| Compound | Symmetry | Functional | Remark | Result |
|---|---|---|---|---|
| BiScS3 | R3c | r²SCAN | signs depend on the cell's orientation | electronic contribution to the Pockels coefficient r13 -0.04 pm/V; electronic contribution to the Pockels coefficient r33 0.42 pm/V; electronic contribution to the Pockels coefficient r22 -0.01 pm/V; electronic contribution to the Pockels coefficient r51 -0.04 pm/V |
| K2ZnP4O12 | Cc | r²SCAN | signs depend on the cell's orientation | electronic contribution to the Pockels coefficient r33 -0.03 pm/V; electronic contribution to the Pockels coefficient r13 0.06 pm/V; electronic contribution to the Pockels coefficient r42 0.03 pm/V; electronic contribution to the Pockels coefficient r21 0.08 pm/V; electronic contribution to the Pockels coefficient r51 0.06 pm/V; electronic contribution to the Pockels coefficient r53 -0.09 pm/V |
| ordered Ba0.5Sr0.5CuSF | P4mm | r²SCAN | signs depend on the cell's orientation | electronic contribution to the Pockels coefficient r13 0.70 pm/V; electronic contribution to the Pockels coefficient r33 0.03 pm/V; electronic contribution to the Pockels coefficient r51 0.96 pm/V |
| InAl7N8 | Cm | r²SCAN | signs depend on the cell's orientation | electronic contribution to the Pockels coefficient r11 0.45 pm/V; electronic contribution to the Pockels coefficient r21 -0.01 pm/V; electronic contribution to the Pockels coefficient r31 0.01 pm/V; electronic contribution to the Pockels coefficient r62 -0.01 pm/V; electronic contribution to the Pockels coefficient r53 0.01 pm/V; electronic contribution to the Pockels coefficient r23 0.01 pm/V |
| Hg2GeSe4 | I-4 | r2SCAN and r2SCAN+rVV10 | signs depend on the cell's orientation | electronic contribution to the Pockels coefficient r63 -5.15 pm/V; electronic contribution to the Pockels coefficient r41 -5.55 pm/V; electronic contribution to the Pockels coefficient r51 1.79 pm/V; electronic contribution to the Pockels coefficient r13 1.66 pm/V |
| AgZn2AlSe4 | I-42m | r²SCAN | signs depend on the cell's orientation | electronic contribution to the Pockels coefficient r41 1.89 pm/V; electronic contribution to the Pockels coefficient r63 1.86 pm/V |
| Zr2FePdBi2 | I-42d | r²SCAN | signs depend on the cell's orientation | electronic contribution to the Pockels coefficient r63 -1.09 pm/V; electronic contribution to the Pockels coefficient r41 -1.08 pm/V |
| SrMg2Ga2N4 | Cm | r²SCAN | signs depend on the cell's orientation | electronic contribution to the Pockels coefficient r11 -0.80 pm/V; electronic contribution to the Pockels coefficient r31 -1.05 pm/V; electronic contribution to the Pockels coefficient r53 -1.01 pm/V; electronic contribution to the Pockels coefficient r62 0.79 pm/V; electronic contribution to the Pockels coefficient r33 0.26 pm/V; electronic contribution to the Pockels coefficient r21 0.80 pm/V |
| Sr3P4 | Fdd2 | r2SCAN and r2SCAN+rVV10 | signs depend on the cell's orientation | electronic contribution to the Pockels coefficient r23 -1.19 pm/V; electronic contribution to the Pockels coefficient r51 0.13 pm/V; electronic contribution to the Pockels coefficient r13 0.10 pm/V; electronic contribution to the Pockels coefficient r33 -0.96 pm/V; electronic contribution to the Pockels coefficient r42 -1.31 pm/V |
| Y3CuSiSe7 | P63 | r²SCAN | signs depend on the cell's orientation | electronic contribution to the Pockels coefficient r13 -0.14 pm/V; electronic contribution to the Pockels coefficient r33 -0.61 pm/V; electronic contribution to the Pockels coefficient r51 -0.14 pm/V; electronic contribution to the Pockels coefficient r41 0.00 pm/V |
| orthorhombic GeS2 | - | r2SCAN and r2SCAN+rVV10 | signs depend on the cell's orientation | electronic contribution to the Pockels coefficient r51 -2.52 pm/V; electronic contribution to the Pockels coefficient r13 -2.19 pm/V; electronic contribution to the Pockels coefficient r33 -1.62 pm/V; electronic contribution to the Pockels coefficient r42 1.38 pm/V; electronic contribution to the Pockels coefficient r23 1.15 pm/V |
| Y2MgSnO6 | R3 | r²SCAN | signs depend on the cell's orientation | electronic contribution to the Pockels coefficient r13 0.26 pm/V; electronic contribution to the Pockels coefficient r22 0.02 pm/V; electronic contribution to the Pockels coefficient r11 -0.26 pm/V; electronic contribution to the Pockels coefficient r33 -0.22 pm/V; electronic contribution to the Pockels coefficient r51 0.27 pm/V; electronic contribution to the Pockels coefficient r41 0.00 pm/V |
| CaNbO2N | Pmc21 | r²SCAN | signs depend on the cell's orientation | electronic contribution to the Pockels coefficient r33 4.43 pm/V; electronic contribution to the Pockels coefficient r51 0.91 pm/V; electronic contribution to the Pockels coefficient r42 1.30 pm/V; electronic contribution to the Pockels coefficient r23 1.45 pm/V; electronic contribution to the Pockels coefficient r13 1.17 pm/V |
| RhSbO4 | I41md | r²SCAN | signs depend on the cell's orientation | electronic contribution to the Pockels coefficient r33 4.46 pm/V; electronic contribution to the Pockels coefficient r13 3.29 pm/V; electronic contribution to the Pockels coefficient r51 2.78 pm/V |
| Ca2W3O8 | Cm | r2SCAN and r2SCAN+U | signs depend on the cell's orientation | electronic contribution to the Pockels coefficient r53 1.95 pm/V; electronic contribution to the Pockels coefficient r31 1.20 pm/V; electronic contribution to the Pockels coefficient r33 -0.25 pm/V; electronic contribution to the Pockels coefficient r51 -0.98 pm/V; electronic contribution to the Pockels coefficient r42 -1.30 pm/V; electronic contribution to the Pockels coefficient r11 0.23 pm/V |
| wurtz-stannite Cu2ZnSiS4 | - | r²SCAN | signs depend on the cell's orientation | electronic contribution to the Pockels coefficient r33 -0.77 pm/V; electronic contribution to the Pockels coefficient r23 -0.03 pm/V; electronic contribution to the Pockels coefficient r51 -0.23 pm/V; electronic contribution to the Pockels coefficient r42 -0.03 pm/V; electronic contribution to the Pockels coefficient r13 -0.24 pm/V |